DFT results

Q: What does r²SCAN give for monoclinic Ga2Se3 (+1.5% biaxial strain in the (010) plane) (remark: without LO-TO splitting)?
A: The highest phonon wavenumber at q = 0 (without LO–TO splitting) is 280 1/cm.

Q: What does PET-OMAD-S (machine-learned potential) give for ilmenite-type CaSnO3 (remark: without LO-TO splitting)?
A: The highest phonon wavenumber at q = 0 (without LO–TO splitting) is 594 1/cm.

Q: What does r²SCAN give for Hf6Co16Si7 (space group Fm-3m) (remark: without LO-TO splitting)?
A: The highest phonon wavenumber at q = 0 (without LO–TO splitting) is 456 1/cm.

Task: estimate the PET-OMat-S (machine-learned potential) result for cubic Hf2CoMg (space group F-43m, no. 216) (remark: without LO-TO splitting).
Answer: highest phonon wavenumber at q = 0 (without LO–TO splitting) 280 1/cm